HSE06+D3 predicts that In2NH2S2F (C2/m) has a cell volume (32 atoms) of 469.4 Å³ and a volume per atom of 14.67 Å³. PBEsol gives ZnMg3Cd2Te6 (P1) a cell volume of 391.8 Å³, a number of atoms in the cell of 12 and a volume per atom of 32.65 Å³. r2SCAN predicts that TaAg2AsO6 (P-1) has a cell volume (Z = 2) of 289.0 Å³. rVV10 gives MoTiW2Se8 (Pmm2) a cell volume (Z = 1) of 259.8 Å³ and a volume per atom of 21.65 Å³. r2SCAN predicts that Ga2Ni2ScCa (P-3m1) has a cell volume of 107.0 Å³ and a number of formula units Z of 1. r2SCAN predicts that KSbP2S6 (Pc) has a cell volume of 514.0 Å³ and a number of atoms in the cell of 20. LDA predicts that Bi2AlPbLi (Pmmm) has a cell volume of 148.9 Å³ and a number of formula units Z of 1. PBEsol gives Hf2Si (I4/mcm) a cell volume (Z = 4) of 217.9 Å³. PBE gives Ru3Sm (Pm-3m) a cell volume (4 atoms) of 68.08 Å³. GFN1-xTB (tight binding) gives Ga3InN3As (Amm2) a cell volume (Z = 2) of 257.9 Å³. r²SCAN+rVV10 predicts that ZrCr2MgTe5 (Cm) has a cell volume of 933.8 Å³ and a number of atoms in the cell of 36. HSE06+D3 predicts that AlNaS2 (I-42d) has a cell volume (16 atoms) of 341.3 Å³.